DFT results

At the r2SCAN with HSE06 band edges level, Sb on the Sn site (Sb_Sn) in stannite BeCu₂S₄Sn shows an unpaired electron number in the q = +1 state of 0.00, an unpaired electron number in the q = 0 state of 1 and an unpaired electron number in the q = -1 state of 0.00.

At the r2SCAN+rVV10 level, the orthorhombic Rb₂Se₃(110)/rhombohedral MoS₂(0001) interface shows a work of separation of 0.23 J m⁻², a closest atomic contact across the interface of 2.98 angstrom and an interface dipole potential of -0.68 eV.

At the DFT (r2SCAN) level, Ni4RuAl5 (P4/mmm) shows a spectral width of the hyperbolic regime of 0.00 eV and an absorptive part ε2 of the interband dielectric function averaged from 800 to 2500 nm of 30.

At the DFT (r2SCAN) level, the (100) surface of L10 RhV (terminated by Rh over V) shows a workfunction of 4.1 eV.

At the DFT (r2SCAN) level, K₃O₉PdPu₂ (P-3m1) shows a local magnetic moment on Pd of 0.37 μB and a local magnetic moment on Pu of 2.28 μB.

According to DFT (r2SCAN), Mn₂TaTi₄V₃ (Amm2) (+2% uniaxial deformation along [100]) has a cell parameter a of 4.431 angstrom, a cell parameter along the b axis of 4.308 angstrom, a c-axis length of 15.30 angstrom, a mass density of 7.221 g/cm³, an average nearest-neighbour interatomic distance of 2.544 angstrom and a minimum first-shell distance around V of 2.472 angstrom.

According to hybrid DFT (HSE06), Br₉Cs₃Mn₂Tl (P-3m1) has a theoretical E_gap of 0.0 eV.

According to r2SCAN+U, Cr2(PO4)3 (R-3) has an average Bader volume per Cr atom of 6.5 Å3, an average Bader volume per P atom of 2.7 Å3 and an average Bader volume per O atom of 15.1 Å3.

According to r2SCAN+rVV10, Fm-3m Au(111) on Pca21 ZrO2(100), fit 4 (remark: this method failed a lab check: work of separation) has a work of separation of 0.679 J m⁻².

According to DFT (r2SCAN), Sn on In's site next to a vacancy of Zn in InGaZnO4 (P2/m) (an ordered alloy) (remark: Sn_In–v_Zn can rearrange into a lower defect) has a metastable (0/−) CTL above the VBM of 0.22 eV.

At the r2SCAN+rVV10 level, Y4SiBiSe2 (P2/m) shows an absorption cross section per particle volume (C_abs/V) for a small sphere immersed in water, 400 to 700 nm of 14 μm²/μm³ and an absorption cross section per particle volume (C_abs/V) for a small sphere immersed in water, 700 to 1350 nm of 6.5 μm²/μm³.

According to DFT (r2SCAN), CrNbTa₄ (P4/mmm) has an ε″ (interband, 0.5 eV) of 85, an ε″ (interband, 0.75 eV) of 41, an ε″ (interband, 1 eV) of 22, an ε″ (interband, 1.25 eV) of 17, an ε″ (interband, 1.5 eV) of 15 and an ε″ (interband, 2 eV) of 18.

At the HSE06+SOC level, O₁₁Sn₄Sr₄ (Pm) shows a σ/τ in the direction of maximum conductivity at zero doping and T = 600 K of 0.012 ×10¹⁸ per Ω m s, a σ/τ in the direction of maximum conductivity at zero doping and T = 900 K of 0.16 ×10¹⁸ per Ω m s, a σ/τ (no doping, second principal direction, T = 600 K) of 0.0089 ×10¹⁸ per Ω m s, a σ/τ (no doping, second principal direction, T = 900 K) of 0.12 ×10¹⁸ per Ω m s, a σ3/τ (undoped, 600 K) of 0.0075 ×10¹⁸ per Ω m s and a σ3/τ (undoped, 900 K) of 0.10 ×10¹⁸ per Ω m s.

According to DFT (r2SCAN), CGeMgY₂ (P4/mmm) has an yttrium 4d density of states at the Fermi energy per eV per yttrium atom of 0.12, a germanium 4s density of states at the Fermi energy per eV per germanium atom of 0.003, a germanium 4p density of states at the Fermi energy per eV per germanium atom of 0.086 and a carbon 2p density of states at the Fermi energy per eV per carbon atom of 0.054.

At the DFT (r2SCAN) level, AgAl₂Au₄Zn (R-3m) shows an elastic stiffness constant C11 of 186 GPa, an elastic stiffness constant C12 of 121 GPa, an elastic stiffness constant C13 of 103 GPa, an elastic stiffness constant C33 of 186 GPa, an elastic stiffness constant C44 of 18.2 GPa and an elastic stiffness constant C14 of -19.3 GPa.

At the r2SCAN+U level, Ni3O4 (Cmmm) shows a Δa/a (%) per 1% ΔV/V of 0.44, a Δb/b (%) per 1% ΔV/V of 0.32 and a linear strain along c (%) per 1% increase in volume of 0.23.